- TlAg3O3 (P2/c, monoclinic): PET-MAD, harmonic, on a structure that the potential relaxed and DFT didn't upper-to-lower edge frequency ratio of the lowest phonon band gap (machine-learning potential, 1 if no gap) 1.12, zero-point energy from a machine-learned potential 39.5 meV/atom, vibrational entropy at 298 K from a machine-learning potential 240.1 J/(mol K)
- (CNCl)(CCl4) (P3m1, trigonal): PET-MAD, harmonic (on a structure that the potential relaxed and DFT didn't) upper-to-lower edge frequency ratio of the lowest phonon band gap (machine-learning potential, 1 if no gap) 1.96, zero-point energy from a machine-learned potential 64.5 meV/atom, vibrational entropy at 298 K from a machine-learning potential 290.4 J/(mol K), lattice specific heat C_v at 298 K (harmonic phonons, ML potential) 157.6 J/(mol K)
- ThRu2 (P63/mmc, hexagonal): PET-MAD, harmonic, on a structure that the potential relaxed and DFT didn't upper-to-lower edge frequency ratio of the lowest phonon band gap (machine-learning potential, 1 if no gap) 1, zero-point energy from a machine-learned potential 21.9 meV/atom, vibrational entropy at 298 K from a machine-learning potential 127.2 J/(mol K)
- NbSiSb (P4/nmm, tetragonal), element: Sb: a learned potential, harmonic, on a structure that the potential relaxed and DFT didn't upper-to-lower edge frequency ratio of the lowest phonon band gap (machine-learning potential, 1 if no gap) 1, zero-point energy from a machine-learned potential 41.9 meV/atom, vibrational entropy at 298 K from a machine-learning potential 78.9 J/(mol K), MLIP-predicted mean antimony phonon frequency 151 1/cm, 1D u_rms (Sb, 298 K, ML potential) 0.060 Å
- CuBe (Cmcm, orthorhombic): a learned potential, harmonic, on a structure that the potential relaxed and DFT didn't upper-to-lower edge frequency ratio of the lowest phonon band gap (machine-learning potential, 1 if no gap) 1.12, zero-point energy from a machine-learned potential 56.2 meV/atom, vibrational entropy at 298 K from a machine-learning potential 43.8 J/(mol K)
- LaIBr2 (P21/m, monoclinic): a learned potential, harmonic, on a structure that the potential relaxed and DFT didn't upper-to-lower edge frequency ratio of the lowest phonon band gap (machine-learning potential, 1 if no gap) 1, zero-point energy from a machine-learned potential 19.5 meV/atom, vibrational entropy at 298 K from a machine-learning potential 176.4 J/(mol K)
- BaNb2Si3O12 (P213): a learned potential, harmonic, on a structure that the potential relaxed and DFT didn't upper-to-lower edge frequency ratio of the lowest phonon band gap (machine-learning potential, 1 if no gap) 1.02, zero-point energy from a machine-learned potential 85.1 meV/atom, vibrational entropy at 298 K from a machine-learning potential 319 J/(mol K)
- Ca3MgGe5O14 (P321, trigonal): a learned potential, harmonic, on a structure that the potential relaxed and DFT didn't upper-to-lower edge frequency ratio of the lowest phonon band gap (machine-learning potential, 1 if no gap) 1.06, zero-point energy from a machine-learned potential 74.5 meV/atom, vibrational entropy at 298 K from a machine-learning potential 421 J/(mol K)
- Ta2Sn (Pnma), element: Sn: a learned potential, harmonic, on a structure that the potential relaxed and DFT didn't upper-to-lower edge frequency ratio of the lowest phonon band gap (machine-learning potential, 1 if no gap) 1, zero-point energy from a machine-learned potential 26.0 meV/atom, vibrational entropy at 298 K from a machine-learning potential 109.8 J/(mol K), MLIP-predicted mean tin phonon frequency 158 1/cm, 1D u_rms (Sn, 298 K, ML potential) 0.062 Å
- Cs3Pb2F7 (Cmc21, orthorhombic): a learned potential, harmonic, on a structure that the potential relaxed and DFT didn't upper-to-lower edge frequency ratio of the lowest phonon band gap (machine-learning potential, 1 if no gap) 1, zero-point energy from a machine-learned potential 25.1 meV/atom, vibrational entropy at 298 K from a machine-learning potential 518 J/(mol K)
- Cs2AgTaS4 (C2, monoclinic): PET-MAD, harmonic, on a structure that the potential relaxed and DFT didn't upper-to-lower edge frequency ratio of the lowest phonon band gap (machine-learning potential, 1 if no gap) 1.23, zero-point energy from a machine-learned potential 28.7 meV/atom, vibrational entropy at 298 K from a machine-learning potential 340.8 J/(mol K)
- MgWH4 (I41/amd), element: H: PET-MAD, harmonic, on a structure that the potential relaxed and DFT didn't upper-to-lower edge frequency ratio of the lowest phonon band gap (machine-learning potential, 1 if no gap) 2.42, zero-point energy from a machine-learned potential 160.8 meV/atom, vibrational entropy at 298 K from a machine-learning potential 68.4 J/(mol K), MLIP-predicted mean hydrogen phonon frequency 1206 1/cm, mean force constant of H from a machine-learned potential 89 N/m, 1D u_rms (H, 0 K, ML potential) 0.1216 Å
- TlCaI3 (R3c, rhombohedral): a learned potential, harmonic, on a structure that the potential relaxed and DFT didn't upper-to-lower edge frequency ratio of the lowest phonon band gap (machine-learning potential, 1 if no gap) 1.47, zero-point energy from a machine-learned potential 14.6 meV/atom, vibrational entropy at 298 K from a machine-learning potential 279.0 J/(mol K)
- V2H (P42/nnm, tetragonal), element: H: PET-MAD, harmonic (on a structure that the potential relaxed and DFT didn't) upper-to-lower edge frequency ratio of the lowest phonon band gap (machine-learning potential, 1 if no gap) 3.14, zero-point energy from a machine-learned potential 115.4 meV/atom, vibrational entropy at 298 K from a machine-learning potential 58.5 J/(mol K), lattice specific heat C_v at 298 K (harmonic phonons, ML potential) 47.4 J/(mol K), MLIP-predicted mean hydrogen phonon frequency 1451 1/cm, 1D u_rms (H, 298 K, ML potential) 0.148 Å
- NaCaSb (F-43m): PET-MAD, harmonic (on a structure that the potential relaxed and DFT didn't) upper-to-lower edge frequency ratio of the lowest phonon band gap (machine-learning potential, 1 if no gap) 1, zero-point energy from a machine-learned potential 25.2 meV/atom, vibrational entropy at 298 K from a machine-learning potential 114.0 J/(mol K), lattice specific heat C_v at 298 K (harmonic phonons, ML potential) 72.0 J/(mol K)
- K2SrZnSb2 (R-3m, rhombohedral), element: Sr: a learned potential, harmonic, on a structure that the potential relaxed and DFT didn't upper-to-lower edge frequency ratio of the lowest phonon band gap (machine-learning potential, 1 if no gap) 1.08, zero-point energy from a machine-learned potential 19.0 meV/atom, vibrational entropy at 298 K from a machine-learning potential 279.0 J/(mol K), MLIP-predicted mean strontium phonon frequency 82 1/cm, 1D u_rms (Sr, 298 K, ML potential) 0.145 Å